Calculated properties

Lu3ScO6 (space group C2/m) by DFT (r2SCAN) → volume 14.6 Å³ per atom
MnWCaP2 (space group No. 119) by PBEsol+DMFT → largest lasting moment of a d shell in the paramagnet 2.213 μB, largest instantaneous moment of a d shell 2.704 μB
Sr2Pd6Bi (space group C2/m) by DFT (r2SCAN) → elastic constant (C44) 20.8 GPa, elastic constant (C55) 38.0 GPa, elastic constant (C66) 27.5 GPa, elastic constant (C15) 3.4 GPa, elastic constant (C25) -6.6 GPa, elastic constant (C35) 5.8 GPa
Zr$_4$GaC$_2$Bi (space group P-6m2, No. 187) by DFT (r2SCAN) → elastic constant (C11) 243 GPa, elastic constant (C12) 82.6 GPa, elastic constant (C13) 74.4 GPa, elastic constant (C33) 227 GPa, elastic constant (C44) 82.1 GPa
CdHg$_4$Te$_5$ (space group I-4m2, No. 119) by DFT (PBEsol) → bulk modulus 42 GPa
Cd$_3$HgS$_4$ (space group P-43m, No. 215), aluminum on the mercury site (Al$_{Hg}$), substitution level 1/4 by DFT (LDA) (remark: doubtful) → substitution energy -1.11 eV
Li8InO6 (space group R-3) by DFT (r2SCAN) → magnetisation 0.087 T, spin polarisation at Fermi level -100 %
BaZnSi (space group P63/mmc) by DFT (r2SCAN) → field gradient Vzz (Ba) -7.11 ×10²¹ V/m², field gradient's asymmetry (Ba) 0.00, quadrupole coupling size (Ba) 40.6 MHz, highest NQR line (Ba) 20.3 MHz, field gradient Vzz (Zn) 11.4 ×10²¹ V/m², field gradient's asymmetry (Zn) 0.00
P$_2$S$_7$ (space group P-1, No. 2), conduction electrons by HSE06 with spin–orbit coupling → highest power factor over relaxation time (300 K) 6.0 ×10¹⁰ W/(m K² s), highest power factor over relaxation time (600 K) 13 ×10¹⁰ W/(m K² s), highest power factor over relaxation time (900 K) 20 ×10¹⁰ W/(m K² s)
YVSi (space group P4/nmm, No. 129) by DFT (r2SCAN) → unscreened plasma energy of free electrons 3.09 eV, least unscreened plasma energy over polarisations 1.88 eV, lowest plasmon 16.01 eV, sunlight absorbed by an opaque piece 50 %, daylight through a 10 nm film 25 %, width of hyperbolic range 0.00 eV
CrB-type NbB by HSE06 with spin–orbit coupling → undoped carriers of each sign (300 K) 3.3e+21 per cm³, undoped carriers of each sign (600 K) 3.3e+21 per cm³, undoped carriers of each sign (900 K) 3.4e+21 per cm³
Mn$_2$PtS$_6$ (space group C2/m, No. 12) by r²SCAN+rVV10 → hole mass (at 5° from c) 0.92 m_e, hole mass (along b) 2.1 m_e, hole mass (at 5° from the normal to the bc plane) 4.4 m_e